Simulation summary

Q: What does r²SCAN+rVV10 give for a neutral Zn-on-Sc antisite (5-fold site) in Sc2Zn2O5 (R3m) (36-atom cell, from the pure elements)?
A: The E_form is 6.29 eV.

Task: estimate the r²SCAN+rVV10 result for NaSbF4 (P21/c).
Answer: magnitude of C_Q(Sb) 436 MHz and highest-frequency Sb NQR line 128 MHz

Task: estimate the PET-OMat-S (machine-learned potential) result for Co2NiSiGe (P-6m2) (P = 12 GPa).
Answer: volume 11.7 A^3/atom

Task: estimate the DFT (r2SCAN) result for In2BiS4 (Imma) (+1.5% uniaxial strain along [010]).
Answer: maximum first-shell bond length around sulfur 2.831 Å and avg. transverse strain ε_T -0.651 %

Q: What does DFT (r2SCAN) give for Ga2Mg2Ba (I4/mmm)?
A: The energy width ΔE of the hyperbolic window is 0.00 eV and the mean imaginary part of the interband dielectric function from 800 to 2500 nm is 18.

Q: What does DFT (r2SCAN) give for the (11-20) face of NiFe3 (R-3m) (terminated by 2 Fe, with FeNi beneath and, on the other side, FeNi-terminated, with 2 Fe beneath)?
A: The averaged surface energy E_surf is 2.47 J m⁻² and the average tensile surface stress (τ_11 + τ_22)/2 is 1.6 N/m.

Q: What does DFT (r2SCAN) give for MoW8Nb2 (C2/m)?
A: The elastic stiffness constant C44 is 119 GPa, the elastic stiffness constant C55 is 128 GPa, the elastic stiffness constant C66 is 120 GPa, the elastic stiffness constant C15 is -10.0 GPa, the elastic stiffness constant C25 is -0.8 GPa and the elastic stiffness constant C35 is 12.0 GPa.

Q: What does r²SCAN+SOC give for ordered Mg0.5Cd0.5Se (Pc)?
A: The valence-band split-off energy is 0.30 eV, the energy separation of the spin-split valence bands is 27 meV, the k-linear spin-splitting coefficient of the valence band is 0.44 eV Å, the conduction-band spin splitting is 0.00 meV and the spin-splitting coefficient α_CB is 0.11 eV Å.

Task: estimate the DFT (r2SCAN) result for BiAu10La (Pmmm).
Answer: ρλ along the worst axis 26.0 ×10⁻¹⁶ Ω m²

Q: What does DFT (r2SCAN) give for Al5Ni2IrRu2 (P4mm)?
A: The electronic density of states near the Fermi level (within about 0.2 eV) is 0.385 states/eV per atom.

Q: What does DFT (r2SCAN) give for Al7Au2Ca3 (R-3m)?
A: The ω_p is 4.66 eV, the √⟨v_F²⟩ is 6.73 ×10⁵ m/s, the ρ_0λ product is 16.2 ×10⁻¹⁶ Ω m², the smallest principal plasma frequency is 3.27 eV, the maximum plasma frequency is 5.22 eV and the resistivity scaling figure of merit ρλ for the best axis is 13.1 ×10⁻¹⁶ Ω m².

Task: estimate the r²SCAN+rVV10 result for Mn2Ca2Si2C (I4/mmm).
Answer: magnetization M 0.00 μB per atom

Task: estimate the DFT (r2SCAN) result for ThRh2B2C (I4/mmm).
Answer: 6d-projected electron count per Th site in the occupied bands 2.3, Th 6d-band center vs. E_F (occupied states) -3.52 eV, 5f-projected electron count per Th site in the occupied bands 0.6, Th 5f-band center vs. E_F (occupied states) -2.28 eV, 4d-projected electron count per Rh site in the occupied bands 8.2 and Rh 4d-band center vs. E_F (occupied states) -3.05 eV

Task: estimate the r²SCAN+rVV10 with HSE06 band edges result for a Nd dopant on a Cd site (NdCd) in ordered Cd0.25Zn0.75Se (P-4m2) (at the chemical potential limit most favorable to the defect).
Answer: defect formation enthalpy with the Fermi energy at midgap 1.24 eV

Task: estimate the DFT (r2SCAN) result for ZnSc2N (Cmcm).
Answer: shear modulus 57.2 GPa, E 147 GPa, Poisson's ratio σ 0.29, density ρ 4.67 g/cm3, hydrostatic bulk modulus 114 GPa and A_U 4.9

Task: estimate the DFT (PBEsol) result for the (100) face of ZnNi2Ca2 (Immm) (8.2 Å thick film).
Answer: surface energy per unit area 1.07 J m⁻²